First-principles data

crystal & space group & theory & result \\
\hline
PCl$_{4}$ & #4 & r2SCAN+D4 & unit cell volume 549.2 Å³; number of atoms in the cell 20 \\
Cs2ZrMo(CN)6 & Fm-3m & DFT (r2SCAN) & conventional cell volume (Z = 4) 1281 Å³ \\
Sn$_{3}$Pd$_{13}$Ni$_{4}$ & #123 & DFT (r2SCAN) & conventional cell volume (20 atoms) 296.6 Å³ \\
C$_{10}$H$_{8}$N$_{14}$O$_{10}$ & #2 & r2SCAN+rVV10 & volume of the unit cell (Z = 1) 420.0 Å³ \\
AgCuZn$_{2}$ & #74 & hybrid DFT (HSE06) & unit-cell volume (Z = 4) 235.7 Å³; volume per atom 14.73 Å³ \\
GdKSiO$_{4}$ & #62 & DFT (r2SCAN) & cell volume V 416.1 Å³; number of formula units Z 4; volume per atom 14.86 Å³ \\
Na2H2OTe & Pm & DFT (LDA) & volume of the unit cell (Z = 1) 104.2 Å³ \\
AuHf$_{2}$ & #139 & DFT-PBEsol & unit cell volume 118.4 Å³; number of atoms in the cell 6; volume per atom 19.73 Å³ \\